| compound | space group | case | experimental value | method | remark | result |
|---|---|---|---|---|---|---|
| CoNiAl2 | No. 123 | - | - | r²SCAN | - | lowest zone-center optical phonon frequency (negative if imaginary) 193.1 cm⁻¹ |
| NiGaSbS4 | No. 62 | - | - | r2SCAN+rVV10 | - | highest magnetic moment on any atom 1.43 μ_B; Js 0.00 T; energy advantage of parallel spin alignment over the best alternative arrangement -9 meV per magnetic atom |
| tetragonal CdSnAs2(110) on top of SiO2(100) [P41212] | - | - | - | r2SCAN+rVV10 with HSE06 band edges | - | valence band offset Ev(CdSnAs2) − Ev(SiO2) 3.30 eV; conduction band offset Ec(CdSnAs2) − Ec(SiO2) -4.07 eV |
| Na3BP2 | No. 14 | substitutional S on the P site (S_{P}), 4e (0.0, 0.72, 0.36), under optimal growth conditions for forming this defect | - | r2SCAN with HSE06 band edges | - | E_form at the VBM (q = +1) 0.36 eV; E_form at the VBM (q = 0) 1.81 eV; E_form at the VBM (q = -1) 4.37 eV |
| TiCl3 | No. 12 | - | - | r2SCAN+U+rVV10 | - | stiffness coefficient c11 51.9 GPa; stiffness coefficient c12 16.4 GPa; stiffness coefficient c13 2.1 GPa; stiffness coefficient c22 46.9 GPa; stiffness coefficient c23 4.2 GPa; stiffness coefficient c33 24.6 GPa |
| θ-Al2O3 | - | Fe_{i} diffusion, +1 charge state, unpaired electrons: 3 | - | RPA+ on r2SCAN's orbitals | this method missed its lab check | energy barrier to migration along [0 1 0] 0.23 eV |
| Na3Tl3CoO8 | No. 166 | - | - | r2SCAN shifted to the HSE06 gap | - | calculated absorption onset relative to the band gap 0.71 eV; photon energy hν at the 10 per micron onset of direct absorption 3.08 eV; direct absorption coefficient at 589 nm 0.028 per μm; theoretical maximum power conversion efficiency of a 0.5 μm thick solar cell from direct absorption 9.2 % |
| 2H-Ag | - | - | Ag (Fm-3m): bulk modulus = 104 GPa (300 K) | r²SCAN | - | incompressibility 103 GPa |
| Cd2Sn2AsP3 | C2 | - | - | r2SCAN+rVV10 and r2SCAN | - | Frohlich constant for electrons 0.079; polaron binding energy E_pol (electron) 2.8 meV; m*_pol (electron) 0.057 m0; hole–LO-phonon Fröhlich coupling αh 0.171; polaronic binding energy of a hole 6.1 meV; mean LO phonon frequency ωLO 36 meV |
| Co3As | No. 63 | - | - | r²SCAN | - | ε1 at 633 nm -7.4; imaginary part of the relative permittivity at 633 nm 23 |
| La3CuSiS7 | P63 | Zr on La's site | - | HSE | further charges may be stable | donor level (1+/0) above Ev 2.01 eV; donor level (1+/0) below Ec 0.66 eV |
| CaAl2SiO6 | No. 9 | H in an interstitial position (H_{i}), under the most favorable growth conditions for the defect | - | r2SCAN with HSE06 band edges | - | E_form at the VBM (q = +1) -2.19 eV; E_form at the VBM (q = -1) 6.59 eV |
| Zr3N2 | No. 160 | - | - | HSE | - | calculated band gap Eg 0.0 eV |
| Rb4B9S9 | No. 2 | - | - | r²SCAN | - | stiffness coefficient c44 8.4 GPa; stiffness coefficient c55 5.2 GPa; stiffness coefficient c66 8.0 GPa; stiffness coefficient c14 1.2 GPa; stiffness coefficient c15 -0.3 GPa; stiffness coefficient c16 2.5 GPa |
| LaIr4Ga | No. 191 | - | - | r²SCAN | - | color coordinate L* 79; a* 7; CIELAB b* -4; CIE 1976 a,b chroma 8 |
| BaCd2BiSb | P3m1 | - | - | r2SCAN+rVV10 | - | cell volume per atom 33 Å³/atom |
| LaZn3Al | No. 67 | - | - | r²SCAN | - | stiffness coefficient c11 126 GPa; stiffness coefficient c12 61.2 GPa; stiffness coefficient c13 47.2 GPa; stiffness coefficient c22 116 GPa; stiffness coefficient c23 60.2 GPa; stiffness coefficient c33 125 GPa |
| AgMnPdO4 | No. 74 | - | - | r2SCAN+U | - | hole mass parallel to the c-axis 1.6 m0; mh* (∥ a) 1.9 m0; mh* along b 2.3 m0 |
| (103)-oriented TiTa2C3 surface | No. 71 | - | - | r²SCAN | - | specific surface energy 1.8 J/m^2 |
| largely disordered Zr3Ti/ZrO2 stack, with 4.5 O/nm² at the interface | - | - | - | r2SCAN with HSE06 band edges | a learned potential made the glass; doubtful | barrier height ΦBp 4.327 eV |
| Mg14NiBi | No. 187 | - | - | r²SCAN | - | shear modulus 18.4 GPa; modulus of elasticity 48.5 GPa; Poisson coefficient 0.32; D_calc 2.92 g cm⁻³; bulk modulus (K) 44.1 GPa; AU 0.11 |
| ordered InP0.75As0.25 | No. 156 | +2.4% [0001] uniaxial strain | - | GFN1-xTB (tight binding) | - | lowest zone-center optical phonon frequency (negative if imaginary) 31.40 cm⁻¹ |
| FeTiO3 | No. 63 | - | - | r2SCAN+U shifted to the HSE06 gap | - | calculated absorption onset relative to the band gap 0.53 eV; photon energy hν at the 10 per micron onset of direct absorption 3.02 eV; direct absorption coefficient at 589 nm 0.00 per μm; theoretical maximum power conversion efficiency of a 0.5 μm thick solar cell from direct absorption 3.2 % |
| VNi4Ge | No. 12 | - | - | r²SCAN | - | V 3d electron count per atom (filled states) 4.0; centre of gravity of the occupied V 3d states with respect to the Fermi energy -2.41 eV; Ni 3d electron count per atom (filled states) 8.9; centre of gravity of the occupied Ni 3d states with respect to the Fermi energy -2.16 eV; Ge 4s electron count per atom (filled states) 1.4; centre of gravity of the occupied Ge 4s states with respect to the Fermi energy -10.26 eV |
| ScMgNiPt | F-43m | - | - | r²SCAN | - | Sc 3d projected DOS at the Fermi level (states/eV per Sc atom) 0.71; Ni 3d projected DOS at the Fermi level (states/eV per Ni atom) 0.55; Pt 5d projected DOS at the Fermi level (states/eV per Pt atom) 0.24 |
| Mg3Pd2Al | No. 227 | - | - | r²SCAN | - | density of states at the Fermi level 0.40 per eV per atom |
| C10H10Cl2Cr2N2O6 | No. 14 | - | - | r2SCAN+rVV10 | - | effective mass mn* for electrons 3° away from the a axis 2.3 m0; conduction-band effective mass along b 13 m0; electron effective mass in a direction tilted 3 degrees from the perpendicular to the ab plane 17 m0 |
| K2MoCl6 | No. 12 | - | - | HSE | - | largest sphere-integrated Mo moment magnitude 1.38 μ_B |
| LaScGe2O7 | No. 5 | hole-type charge carriers | - | HSE06 with spin–orbit coupling | - | peak thermoelectric power factor per relaxation time at 300 K 15 ×10¹⁰ W/(m K² s); peak thermoelectric power factor per relaxation time at 600 K 22 ×10¹⁰ W/(m K² s); peak thermoelectric power factor per relaxation time at 900 K 22 ×10¹⁰ W/(m K² s) |
| BiSnO2F | No. 11 | - | - | r²SCAN | - | electron density-of-states effective mass 1.1 m0; effective density of states in the conduction band at 300 K 2.8e+19 cm^-3; spacing of the two lowest CBs 0.84 eV; effective mass (holes) 1.4 m0; hole DOS mass mdh 1.6 m0; 300 K effective density of valence-band states NV 4.9e+19 cm^-3 |
| LiPbBrCl2 | Cmcm | - | - | r2SCAN+rVV10 | - | E_hull 52 meV/atom; cohesive energy of the solid 3.33 eV per atom; D_calc 4.74 g cm⁻³; heat of formation with spin-orbit effects included -1.503 eV per atom |
| a-Nb–Ti–Hf–Zr–O (18.2 at.% Nb, 5.8 at.% Ti, 3.9 at.% Hf, 2.4 at.% Zr and 69.7 at.% O) | - | - | - | r2SCAN+rVV10 | a learned potential made the glass | material density 5.05 g cm⁻³ |